Calculated properties

Crystal & Symmetry & Method & Result \\
\hline
Pb2Hg2SSe3 & R3m, #160 & hybrid DFT (HSE06) & volume of the unit cell (hexagonal axes) 793.5 Å³; number of formula units Z 3 \\
Ti4V3Mn5 & Amm2, #38 & DFT (r2SCAN) & conventional cell volume 340.1 Å³; number of formula units Z 2 \\
rock salt rubidium fluoride & - & LAK & cell volume V 176.7 Å³; number of atoms in the cell 8 \\
β-vanadium pentoxide & - & r2SCAN+U+rVV10 & cell volume V (14 atoms) 156.0 Å³ \\